At the HSE06 level, CoNi4 in Immm (remark: another spin order may be lower) shows a total spin moment per formula unit of 5.63 μB.
At the r²SCAN level, LaAu5Zn in Pnma shows a total spin moment per formula unit of 0.00 μB.
At the r2SCAN+U level, TlVTeO6 in Ima2 shows a total spin moment per formula unit of 0.00 μB.
At the r²SCAN level, V3N2 in R-3c shows a total spin moment per formula unit of 0.00 μB.